First-principles data

crystal, space group, theory, isotropic shear modulus μ (Hill approximation) [GPa], aggregate Young's modulus Y (VRH) [GPa], isotropic Poisson ratio (VRH), longitudinal sound speed in the polycrystalline material [km s⁻¹], polycrystalline transverse sound velocity [km s⁻¹], elastic-constant Debye temperature T_D [K]
Sr2ZrSnO6, "Pm, No. 6", SevenNet-0 (machine-learned potential), 24.96, 65.67, 0.316, 4.689, 2.434, 304.2